Calculations on Cr$_3$Si(110)/CuAl$_2$(211) with r2SCAN+rVV10 yield a work of separation of 4.38 J/m², a shortest distance across of 2.45 Å and a contact potential of 0.0230 eV.
Calculations on BaCu$_2$O$_2$(100)/GdScO$_3$(110) with r2SCAN+rVV10 yield a work of separation of 1.63 J/m², a shortest distance across of 1.87 Å and an interface dipole of -1.82 eV.
With r2SCAN+rVV10, we obtain for Re(0001) deposited on MgWO$_4$($\bar{1}$11) (remark: this method failed a lab check: a work of adhesion's change between two substrates) a work of separation of 1.42 J/m², a work of adhesion (at most twice the metal's surface energy) of 1.42 J/m² and a contact angle of 124 degrees.
With r2SCAN+rVV10, we obtain for trigonal La$_2$O$_3$(01$\bar{1}$1)/TiO$_2$(100) (P4$_2$/mnm) a work of separation of 1.22 J/m², a shortest distance across of 1.73 Å and an interface dipole of -1.62 eV.
With r2SCAN+rVV10, we obtain for Fm-3m Pt(100) on P4/mmm CoPt(001) a work of separation of 5.93 J/m², a shortest distance across of 2.61 Å and a contact potential of 1.45 eV.
Calculations on NiSi$_3$P$_4$(101)/ZnO(11$\bar{2}$0) with r2SCAN+rVV10 yield a work of separation of 1.53 J/m², a shortest distance across of 1.64 Å and an interface dipole of 0.423 eV.
With r2SCAN+rVV10, we obtain for TiSi(001)/Nb$_3$Pt(111) a work of separation of 4.31 J/m², a shortest distance across of 2.34 Å and a contact potential of -0.0555 eV.
Calculations on Ni(111) deposited on BeAl$_2$O$_4$(101) with r2SCAN+rVV10 (remark: this method failed a lab check: a work of adhesion's change between two substrates) yield a work of separation of 1.46 J/m², a work of adhesion (at most twice the metal's surface energy) of 1.46 J/m² and a contact angle of 114 degrees.
With r2SCAN+rVV10, we obtain for F-43m AlP(110) on F-43m InSb(110) a work of separation of 0.87 J/m², a shortest distance across of 2.52 Å and an interface dipole of 0.57 eV.
Calculations on Sn(100)/PdGe(011) with r2SCAN+rVV10 yield a work of separation of 1.36 J/m², a shortest distance across of 2.69 Å and a contact potential of -0.641 eV.
With r2SCAN+rVV10, we obtain for Pm(0001)/YCu$_5$(10$\bar{1}$0) a work of separation of 2.76 J/m², a shortest distance across of 2.71 Å and a contact potential of -0.97 eV.
With r2SCAN+rVV10, we obtain for Pbcn Rh2O3(100) on P63mc ZnO(11-20) a work of separation of 2.54 J/m², a shortest distance across of 2.00 Å and an interface dipole of 0.00 eV.
Calculations on ScNbO$_4$(11$\bar{1}$)/InTaO$_4$(11$\bar{1}$), fit 3 with r2SCAN+rVV10 yield a work of separation of 2.56 J/m², a shortest distance across of 1.97 Å and an interface dipole of -0.157 eV.
Calculations on TiSi$_2$(010) (Cmcm)/BeS(110) with r2SCAN+rVV10 (remark: this method failed a lab check: work of separation) yield a work of separation of 1.07 J/m².
With r2SCAN+rVV10, we obtain for Pmc21 AlGaN2(100) [wurtzite (11-20)] on Fd-3m Si(110) a work of separation of 2.60 J/m², a shortest distance across of 1.79 Å and an interface dipole of -0.649 eV.
With r2SCAN+rVV10, we obtain for P-3m1 ZrS2(0001) on P-3m1 HfS2(0001) a work of separation of 0.317 J/m², a shortest distance across of 3.61 Å and an interface dipole of 0.0651 eV.